DFT results

[r²SCAN+U] K2Mo3O10 (space group C2/c): unit-cell volume = 978.6 Å³, number of formula units Z = 4
[SevenNet-0 (machine-learned potential)] ScInSi2O7 (space group C2/m): unit-cell volume (Z = 4) = 534.0 Å³
[r2SCAN] V7S8 (space group P3121): unit-cell volume = 729.5 Å³, number of atoms in the cell = 45
[HSE06] SrRhSn (space group P4/nmm): unit-cell volume (6 atoms) = 154.6 Å³
[HSE06+D3] tetragonal BiOCl (space group P4/nmm): unit-cell volume (6 atoms) = 107.8 Å³
[r2SCAN] Sr2PdPtCd6 (space group Amm2): unit-cell volume = 493.1 Å³, number of atoms in the cell = 20
[EAM (force field)] Pd6NiAg (space group P4/mmm): unit-cell volume (Z = 1) = 116.9 Å³
[PBEsol] Sr2PbO4 (space group I4/mmm): unit-cell volume = 225.2 Å³, number of formula units Z = 2, volume per atom = 16.09 Å³
[r2SCAN] LaCu2Ag3 (space group P6/mmm): unit-cell volume (6 atoms) = 114.0 Å³
[PBE+D3(BJ)] Sc2SeTe2 (space group R-3m): unit-cell volume (hexagonal axes) = 388.6 Å³, number of atoms in the cell = 15
[r2SCAN] La3ZnIn2 (space group P4/mmm): unit-cell volume = 176.7 Å³, number of atoms in the cell = 6
[RPBE] ordered Hf0.5Ti0.5O2 (space group I-4m2): unit-cell volume (12 atoms) = 160.0 Å³
[r²SCAN+rVV10] NiCrO4 (space group P2/c): unit-cell volume = 110.8 Å³, number of atoms in the cell = 12
[PBEsol] PbSiP2 (space group P3m1): unit-cell volume (Z = 1) = 104.4 Å³
[GFN1-xTB (tight binding)] Al3BP4 (space group R3m): unit-cell volume (hexagonal axes, 24 atoms) = 459.9 Å³, volume per atom = 19.16 Å³
[PBEsol] Tl2Mg2S3 (space group R-3m): unit-cell volume (hexagonal axes) = 475.0 Å³, number of atoms in the cell = 21, volume per atom = 22.62 Å³
[PBEsol] Al3GaO6 (space group R3): unit-cell volume (hexagonal axes, 30 atoms) = 265.1 Å³
[PET-OMat-S (machine-learned potential)] Ru2NiCuAl4 (space group Pmmm): unit-cell volume = 105.2 Å³, number of atoms in the cell = 8, volume per atom = 13.15 Å³
[PBEsol] SrIrIn2 (space group Cmcm): unit-cell volume (Z = 4) = 375.5 Å³
[HSE06] HgCu5 (space group P-62m): unit-cell volume (Z = 1) = 81.14 Å³
[LDA] BaCaO2 (space group P4/mmm): unit-cell volume = 69.02 Å³, number of atoms in the cell = 4
[rev-vdW-DF2] gamma-PdCl2 (space group P21/c): unit-cell volume (6 atoms) = 133.0 Å³
[r²SCAN+rVV10] ZnSe6 (space group C2): unit-cell volume (Z = 2) = 360.1 Å³
[PET-OMat-S (machine-learned potential)] Ti4FeCo3 (space group P4/mmm): unit-cell volume (Z = 1) = 105.2 Å³